{"compound": "SrGaSiH", "space_group": "P-3m1", "method": "r2SCAN+D3", "density [g/cm³]": 4.19, "energy above competing phases [meV/atom]": 10}
{"compound": "Mg2Zn3Si", "space_group": "P63/mmc", "method": "DFT-r2SCAN", "density [g/cm³]": 4.64, "energy above competing phases [meV/atom]": 123, "cohesive energy [eV/atom]": 2.11, "states at Fermi level [per eV per atom]": 0.30}
{"compound": "Ru2KP2", "space_group": "I4/mmm", "method": "DFT-r2SCAN", "density [g/cm³]": 4.98, "cohesive energy [eV/atom]": 4.78, "states at Fermi level [per eV per atom]": 0.43}
{"compound": "IrICl2", "space_group": "C2/m", "method": "r2SCAN+rVV10", "density [g/cm³]": 6.30, "energy above competing phases [meV/atom]": 7, "cohesive energy [eV/atom]": 3.49}
{"compound": "HgZnO2", "space_group": "R-3m", "method": "r2SCAN+rVV10", "density [g/cm³]": 9.34, "energy above competing phases [meV/atom]": 49, "cohesive energy [eV/atom]": 3.04}
{"compound": "Bi2Np", "space_group": "P21/m", "method": "DFT-r2SCAN", "density [g/cm³]": 11.85, "energy above competing phases [meV/atom]": -51, "cohesive energy [eV/atom]": 3.49, "states at Fermi level [per eV per atom]": 0.51}
{"compound": "InCd2CuSe4", "space_group": "I-4", "method": "r2SCAN+rVV10", "density [g/cm³]": 5.69, "energy above competing phases [meV/atom]": 4, "cohesive energy [eV/atom]": 3.16}
{"compound": "Ca3P2", "space_group": "P-3m1", "expt.": "Ca3P2 (phase not stated): density = 2.51 g/cm³", "method": "DFT-r2SCAN", "density [g/cm³]": 2.28, "energy above competing phases [meV/atom]": 16, "cohesive energy [eV/atom]": 3.92}
{"compound": "rhodium vanadate", "space_group": "Cmm2", "method": "DFT-r2SCAN", "density [g/cm³]": 5.99, "cohesive energy [eV/atom]": 5.40}
{"compound": "CoCsBr3", "space_group": "P63/mmc", "method": "r2SCAN+U+rVV10", "density [g/cm³]": 4.70, "energy above competing phases [meV/atom]": -23}
{"compound": "CsTlF3", "space_group": "Fm-3m", "method": "DFT-r2SCAN", "density [g/cm³]": 5.96, "energy above competing phases [meV/atom]": -15, "cohesive energy [eV/atom]": 3.52}
{"compound": "Co3Nb3Sb4", "space_group": "I-43d", "method": "DFT-r2SCAN", "density [g/cm³]": 9.04, "energy above competing phases [meV/atom]": 253, "cohesive energy [eV/atom]": 4.47}
{"compound": "Os2Na2Rb3O11", "space_group": "P1", "method": "DFT-r2SCAN", "density [g/cm³]": 4.60, "cohesive energy [eV/atom]": 4.30}
{"compound": "Ti2Cr2CN3", "space_group": "P4/mmm", "method": "DFT-r2SCAN", "density [g/cm³]": 5.69, "cohesive energy [eV/atom]": 5.94, "states at Fermi level [per eV per atom]": 0.193}
{"compound": "half-Heusler CoVSb", "method": "DFT-r2SCAN", "density [g/cm³]": 7.84, "cohesive energy [eV/atom]": 4.16, "states at Fermi level [per eV per atom]": 0.96}
{"compound": "Ra2RuBr6", "space_group": "Fm-3m", "method": "r2SCAN+rVV10", "density [g/cm³]": 6.46, "energy above competing phases [meV/atom]": 41, "cohesive energy [eV/atom]": 3.86}